First-principles data

We ran HISS on BaV2O6 in Pbam and found that its unit cell volume (Z = 2) is 234.1 Å³. We ran r²SCAN on La4Au4O11(OH) in P1, triclinic and found that its unit cell volume (21 atoms) is 306.2 Å³.